Computed values

| formula | symmetry | method | In NQCC (absolute value) [MHz] | max. NQR freq. (In) [MHz] |
|---|---|---|---|---|
| VNi5In | P4/mmm | DFT (r2SCAN) | 257 | 42.8 |